Computed values

Mg3SeS2 [Cc]; DFT-HSE06; cell volume (Z = 4): 572.4 Å³
AlB3N4 [Imm2]; GFN1-xTB (tight binding) (remark: doubtful: it relaxed to a cell whose proportions differ from the given one's by over 8%); cell volume: 184.8 Å³; number of atoms in the cell: 16